Formula; Space group; Functional; Remark; Result
Sn5Zn2Se3Te4; Imm2; r²SCAN; -; unit cell volume (Z = 2) 802.5 Å³
rhombohedral Hf3TiFe8; R3m, #160; r²SCAN; doubtful; "unit cell volume (hexagonal axes) 510.8 Å³; number of formula units Z 3; volume per atom 14.19 Å³"
tetragonal InGaAlBSb4; I-4, #82; SCAN; -; unit cell volume (Z = 2) 434.7 Å³
monoclinic VW2S4; C2/m, #12; HSE06; -; unit cell volume (14 atoms) 232.1 Å³
tetragonal RbBr2I; P4/mmm, #123; PBE; -; unit cell volume (Z = 1) 237.3 Å³
TiO2; P3221; PBE; -; "unit cell volume 155.7 Å³; number of formula units Z 3"
orthorhombic Cs2HfTe3; Cmcm, #63; PBE; -; "unit cell volume 1119 Å³; number of atoms in the cell 24"
Ti4SnSiC2; P-6m2; r²SCAN+SOC; -; "unit cell volume 110.9 Å³; number of atoms in the cell 8"
monoclinic Zn2HfSnO6; P21/c, #14; MACE-MPA-0 (machine-learned potential); -; unit cell volume (20 atoms) 230.0 Å³
tetragonal Zr4CoCu3; P4/mmm, #123; r²SCAN; -; "unit cell volume (8 atoms) 136.9 Å³; volume per atom 17.11 Å³"
tetragonal HfTa4MoSi4; P4/m, #83; r²SCAN; -; "unit cell volume 157.1 Å³; number of formula units Z 1; volume per atom 15.71 Å³"
trigonal SrThBr6; P-31c, #163; r²SCAN+rVV10; -; "unit cell volume 623.7 Å³; number of formula units Z 2"
Cd3SnTe4; I-42m; HSE06; -; unit cell volume (Z = 2) 608.5 Å³
cubic Ga4BiSb3; P-43m, #215; PET-MAD-S 1.6 (machine-learned potential); -; "unit cell volume (Z = 1) 237.7 Å³; volume per atom 29.71 Å³"
orthorhombic ZrVAs; Fmmm, #69; r²SCAN+D3(BJ)-ATM; -; "unit cell volume 395.1 Å³; number of formula units Z 8"
NbW8; I4/mmm; r²SCAN; -; unit cell volume (Z = 2) 290.0 Å³